DFT results

Os(0001) on YPO4(100) (zircon structure) / r²SCAN+rVV10 / interfacial spacing d 2.18 Å
Co(0001) on LiNbO3(11−20) (lithium niobate structure) / r²SCAN+rVV10 / interfacial spacing d 1.47 Å
Ag(111) coating on β-silicon nitride-structured Si3N4(0001) / r²SCAN+rVV10 / interfacial spacing d 2.07 Å
In(101) coating on YOF(0001) / r²SCAN+rVV10 / interfacial spacing d 2.91 Å
Tl(0001) coating on MgSiN2(100) / r²SCAN+rVV10 / interfacial spacing d 2.45 Å
Ru(0001) coating on ZrSiO4(101) / r²SCAN+rVV10 / interfacial spacing d 2.20 Å
Cd(0001) coating on Li2CO3(001) / r²SCAN+rVV10 / interfacial spacing d 2.99 Å
TaN(100)/ML SnO junction / r²SCAN+rVV10 (remark: the sheet didn't stay whole) / height of the monolayer above the substrate surface 2.73 Å / work function Φ of the contact 3.10 eV / sheet-induced vacuum level shift 0.801 eV
Pt(111) coating on LaAlO3(10−14) / r²SCAN+rVV10 / interfacial spacing d 1.98 Å
Ru(0001) on Zr-ended CaZrO3(010) (orthorhombic perovskite structure) / r²SCAN+rVV10 / interfacial spacing d 1.80 Å
Al3Sc(111) coating on MgTiO3(10−14) / r²SCAN+rVV10 / interfacial spacing d 1.53 Å
Zn(0001) on MgWO4(010) (wolframite structure) / r²SCAN+rVV10 / interfacial spacing d 2.69 Å